DFT results

Cu2MgSiSe4 (Pmn21) was studied in DFT (r2SCAN), where its C44 equals 22.0 GPa, its C55 equals 22.4 GPa and its C66 equals 24.1 GPa.

MgSn(SO₄)₂ (C2/m) was studied in DFT (r2SCAN), where its electron density-of-states effective mass equals 2.5 m_0, its effective density of states in the conduction band at room temperature equals 9.8e+19 per cm³, its energy separation between the two lowest conduction bands equals 0.68 eV, its hole effective mass equals 2.2 m_0, its DOS effective mass m*_DOS (holes) equals 3.8 m_0 and its valence band effective density of states N_v at room temperature equals 1.9e+20 per cm³.

C7H8Br2Pd (Pnma) was studied in r2SCAN+rVV10, where its ⟨V_Bader⟩(Pd) equals 16.9 Å3, its ⟨V_Bader⟩(C) equals 9.2 Å3, its ⟨V_Bader⟩(H) equals 6.3 Å3 and its ⟨V_Bader⟩(Br) equals 36.8 Å3.

VCr₁₄Mn (Cmmm) was studied in DFT (r2SCAN), where its vanadium site moment equals 1.77 μ_B and its manganese site moment equals 3.11 μ_B.

Within AM05, a neutral Si-on-Hf antisite in HfGeSi2O8 (Immm) (48-atom cell, from the pure elements) (remark: doubtful: it includes the strain energy of another functional's geometry) is found to have a formation energy E_f of 1.6 eV.

A neon interstitial defect in Zr₂InN MAX phase was studied in DFT (r2SCAN), where its E_b of one added Ne atom equals -4.03 eV, its volume occupied by a single inserted Ne atom equals 13.7 Å3 and its change in the cell's net magnetic moment due to a single neon interstitial equals 0.00 μ_B.

SbAsTe₃ (C2/m) was studied in HSE06+D3(BJ), where its theoretical E_g equals 0.5 eV.

Within r2SCAN+D4, the (11-20) face of Ga₂Al₂P₃As (P3m1) (3.9 Å thick layer) is found to have a surface formation energy of 0.8 J m⁻².

Nb4Mo3Re (Pmmm) was studied in DFT (r2SCAN), where its interband part of Im ε(ω) at a photon energy of 3 eV equals 22 and its interband part of Im ε(ω) at a photon energy of 5 eV equals 21.

Pt₃Au₂Cu (P-3m1) was studied in DFT (PBEsol), where its lowest q = 0 optical phonon frequency ν_opt (minus sign if imaginary) equals 30.57 cm⁻¹.

Within DFT (r2SCAN), CoSn (P6/mmm) is found to have a highest magnetic moment on any atom of 1.11 μ_B, a net magnetization of 0.00 T, a magnitude of the spin polarization at the Fermi level of 0.00 % and an energy of the lowest non-ferromagnetic order relative to the ferromagnetic state of -27 meV per magnetic atom.

NaPaO₃ (Pm-3m) was studied in DFT (r2SCAN), where its net magnetic moment μ equals 0.0 μ_B/atom.

Holes in barium hexatitanate (P-1) was studied in r2SCAN + spin-orbit coupling, where its Seebeck coefficient S at T = 900 K and doping concentration 1e+18 cm⁻³ equals 812 μV/K, its Seebeck coefficient S at T = 900 K and doping concentration 1e+19 cm⁻³ equals 614 μV/K, its Seebeck coefficient S at T = 900 K and doping concentration 1e+20 cm⁻³ equals 416 μV/K and its Seebeck coefficient S at T = 900 K and doping concentration 1e+21 cm⁻³ equals 223 μV/K.

The (100) surface of Ge2TeSe (Pm) (ending in half a plane of Ge over Se and, on the other side, ending in half a plane of Ge over Te) was studied in r2SCAN+rVV10, where its average surface energy of the two slab faces equals 0.56 J m⁻² and its isotropic part of the mean tensile surface stress equals 0.5 N/m.

Within hybrid DFT (HSE06), AgTlGeF6 (P312) (-4.5% biaxial strain in the (0001) plane, other dimensions held) is found to have a theoretical minimum vertical band gap of 4.996 eV.

Gd2MgGe2 (P4/mbm) was studied in DFT (r2SCAN), where its interband part of Im ε(ω) at a photon energy of 0.5 eV equals 21, its interband part of Im ε(ω) at a photon energy of 0.75 eV equals 18, its interband part of Im ε(ω) at a photon energy of 1 eV equals 17, its interband part of Im ε(ω) at a photon energy of 1.25 eV equals 15, its interband part of Im ε(ω) at a photon energy of 1.5 eV equals 16 and its interband part of Im ε(ω) at a photon energy of 2 eV equals 18.

LiTaO₂ (P6₃/mmc) was studied in DFT (r2SCAN), where its band gap pressure coefficient equals 4.7 meV/GPa, its theoretical hydrostatic deformation potential of the gap (dE_g/dlnV) equals -0.78 eV, its theoretical direct band gap deformation potential ∂E_g,dir/∂ln V equals -0.78 eV and its B equals 165 GPa.

V₂Al₃ (C2/m) was studied in DFT (r2SCAN), where its B_0 equals 140 GPa.

Within DFT (r2SCAN), Ti₂Ni₂GeSb (I-42d) is found to have a √⟨u_c²⟩ of Sb at 298 K of 0.065 Å and a u_rms,⊥c(Sb, 298 K) of 0.063 Å.

Ni₅Pd₇ (C2/m) was studied in DFT (r2SCAN), where its theoretical density equals 10.72 g/cc, its decomposition energy (negative if stable) equals 32 meV/atom, its atomisation energy per atom equals 4.32 eV atom⁻¹ and its density of states at the Fermi level equals 0.79 per eV per atom.

Within r2SCAN+rVV10, Mg₂In₂Te₅ (P-3m1) is found to have a G of 15 GPa and a Young modulus of 38 GPa.

Within HISS, MgCd2HgTe4 (P-42m) (at 4 GPa) is found to have a lowest q = 0 optical phonon frequency ν_opt (minus sign if imaginary) of 19.83 cm⁻¹.

Within r2SCAN+rVV10, Ba₃NSe (C2/c) is found to have an interstitial electron count per f.u. of 0.22.

Within DFT (r2SCAN), silicon monotelluride (Cmc2₁) (carriers: electrons, per-atom: 0.02) is found to have a r2SCAN superconducting transition temperature at a doping of 0.02 electrons per atom of 0.5 K, a r2SCAN superconducting transition temperature from anisotropic theory with 0.02 added electrons per atom of 0.7 K, a r2SCAN λ_ep at 0.02 e⁻/atom doping of 0.42 and a logarithmic average phonon frequency ω_log at a doping of 0.02 electrons per atom in r2SCAN of 8.6 meV.

Within DFT (r2SCAN), La2Ni3Ir (R-3m) is found to have a B_0 of 129 GPa.

YSc4Mg2 (Cmmm) was studied in DFT (r2SCAN), where its L* equals 77, its a* (CIELAB colour) equals 3, its colour coordinate b* equals 6 and its chroma in the CIE L*a*b* colour space equals 6.

Within SevenNet-l3i5 (machine-learned potential), SrZrPb₂O₇ (C2) (remark: without LO-TO splitting) is found to have a highest Γ-point phonon frequency of 669 cm⁻¹.

Within DFT (r2SCAN), Mg3Cu2 (P4/mbm) is found to have a Drude plasma frequency of 6.01 eV, a √⟨v_F²⟩ of 9.34 ×10⁵ m/s, a figure of merit ρ_0λ of 13.8 ×10⁻¹⁶ Ω m², a ħω_p,min of 5.94 eV, a max. plasma freq. of 6.14 eV and a resistivity × MFP along the best axis of 12.5 ×10⁻¹⁶ Ω m².

Within DFT (r2SCAN), zinc monoxide (P3m1) (for T = 300 K) is found to have a phonon thermal conductivity (κ_ph) of 40 W/m·K, a lattice thermal conductivity κ_l in the absence of isotopic disorder of 44 W/m·K, a lattice thermal conductivity at a crystallite size of 100 nm of 19 W/m·K, a lattice thermal diffusivity of 14 mm²/s, a C_V of 2.81 MJ/(m³ K) and a specific-heat-weighted anharmonic phonon linewidth in percent of frequency of 0.74. In the lab, ZnO (P63mc) shows a thermal conductivity of 60 W/(m K) (ceramic, 298 K, 0.5% porosity).

amorphous SiO₂-Y₂O₃-Al₂O₃ (23.1 mol% Y₂O₃ and 5.1 mol% Al₂O₃, balance SiO₂) was studied in r2SCAN+rVV10 (remark: a learned potential made the glass), where its density (d) equals 3.511 g/cc, its Young modulus equals 87.037 GPa, its ⟨CN_cation⟩ equals 4.917, its mean bond length equals 1.969 Å and its formation energy E_f equals -3.309 eV atom⁻¹.

TlAgThCl₆ (P-31c) was studied in r2SCAN+rVV10, where its energy above the convex hull equals 72 meV/atom, its atomisation energy per atom equals 4.00 eV atom⁻¹, its theoretical density equals 4.39 g/cc and its DFT+SOC formation energy equals -1.787 eV atom⁻¹.

Substitutional nitrogen on the oxygen site in Y(SeO₃)F (P2₁/m) (Wyckoff position 2e at (0.08, 0.25, 0.48)) was studied in r2SCAN with HSE06 band edges, where its zero-phonon line for electron capture in charge state 0 equals 3.13 eV, its relaxation energy for electron capture in charge state 0 equals 0.92 eV, its average vibrational quantum for electron capture by a centre of charge 0 equals 63 meV, its lower bound on the Huang–Rhys factor S for electron capture in charge state 0 equals 14.7, its classical ΔE_b for nonradiative electron capture at charge 0 equals 1.31 eV and its PL peak position for radiative electron capture by the 0 charge state equals 2.20 eV.